DFT results

At the PBE level, Cd3In2SiO8 (space group Cm) shows a unit cell volume (28 atoms) of 385.9 Å³ and a volume per atom of 13.78 Å³.